Calculated properties

formula & space group & system & theory & result \\
\hline
NaAgMoCl6 & P-31c & - & r2SCAN+U & NV (300 K) 2.3e+20 cm⁻³; splitting between the top valence band and the next same-spin band 0.00 eV; energy offset to the valence-band maximum of the other spin channel 0.23 eV \\
CuSnF6 & P-1 & -4.5% uniaxial strain along [010], other dimensions held & MN15 & largest local magnetic moment (spin contribution) 0.857 μ_B \\